r2SCAN run on hexagonal CaPtBi in P6₃mc, hexagonal finished: reflectivity (450 nm) = 45 %, reflectivity (550 nm) = 37 %, reflectivity (633 nm) = 36 %, reflectivity (650 nm) = 38 %
r2SCAN run on monoclinic La₈Zn₂Al in C2/m, monoclinic finished: reflectivity (450 nm) = 66 %, reflectivity (550 nm) = 68 %, reflectivity (633 nm) = 67 %, reflectivity (650 nm) = 67 %
r2SCAN run on LaAgAl2Si in Imm2 finished: reflectivity (450 nm) = 54 %, reflectivity (550 nm) = 51 %, reflectivity (633 nm) = 49 %, reflectivity (650 nm) = 51 %
r2SCAN run on hexagonal ScZr₂Zn₆ in P6/mmm, hexagonal finished: reflectivity (450 nm) = 42 %, reflectivity (550 nm) = 46 %, reflectivity (633 nm) = 50 %, reflectivity (650 nm) = 51 %
r²SCAN+rVV10 run on rhombohedral BaSrZnAl in R3m, rhombohedral finished: reflectivity (450 nm) = 44 %, reflectivity (550 nm) = 58 %, reflectivity (633 nm) = 61 %, reflectivity (650 nm) = 61 %
r2SCAN run on Zr2Ir in I4/mcm finished: reflectivity (450 nm) = 50 %, reflectivity (550 nm) = 54 %, reflectivity (633 nm) = 55 %, reflectivity (650 nm) = 54 %
r2SCAN run on trigonal BaCaGa₂Al₂ in P3̄m1, trigonal finished: reflectivity (450 nm) = 40 %, reflectivity (550 nm) = 32 %, reflectivity (633 nm) = 46 %, reflectivity (650 nm) = 47 %
r2SCAN run on rhombohedral Sc₄RuPd₂Sn in R3̄m, rhombohedral finished: reflectivity (450 nm) = 46 %, reflectivity (550 nm) = 41 %, reflectivity (633 nm) = 39 %, reflectivity (650 nm) = 40 %
r2SCAN run on SrPdSi in P213 finished: reflectivity (450 nm) = 51 %, reflectivity (550 nm) = 51 %, reflectivity (633 nm) = 52 %, reflectivity (650 nm) = 51 %
r2SCAN run on triclinic CaYbC₂Br in P1̄, triclinic finished: reflectivity (450 nm) = 13 %, reflectivity (550 nm) = 19 %, reflectivity (633 nm) = 29 %, reflectivity (650 nm) = 30 %
r2SCAN run on cubic CaAcZn₂ in Fm3̄m, cubic finished: reflectivity (450 nm) = 73 %, reflectivity (550 nm) = 62 %, reflectivity (633 nm) = 58 %, reflectivity (650 nm) = 57 %
r2SCAN run on orthorhombic MgIrPdZn in Pmmm, orthorhombic finished: reflectivity (450 nm) = 57 %, reflectivity (550 nm) = 58 %, reflectivity (633 nm) = 62 %, reflectivity (650 nm) = 63 %
r²SCAN+rVV10 run on monoclinic La₆Ge₂PTe₃ in C2/m, monoclinic finished: reflectivity (450 nm) = 34 %, reflectivity (550 nm) = 31 %, reflectivity (633 nm) = 28 %, reflectivity (650 nm) = 28 %
r²SCAN+rVV10 run on Tl4As in P4/nbm finished: reflectivity (450 nm) = 63 %, reflectivity (550 nm) = 59 %, reflectivity (633 nm) = 61 %, reflectivity (650 nm) = 61 %
r²SCAN+rVV10 run on monoclinic Sc₄Bi₂SbTe in P2/m, monoclinic finished: reflectivity (450 nm) = 43 %, reflectivity (550 nm) = 42 %, reflectivity (633 nm) = 41 %, reflectivity (650 nm) = 41 %
r2SCAN run on triclinic Zr₄Ni₂H₉ in P1̄, triclinic finished: reflectivity (450 nm) = 43 %, reflectivity (550 nm) = 47 %, reflectivity (633 nm) = 49 %, reflectivity (650 nm) = 49 %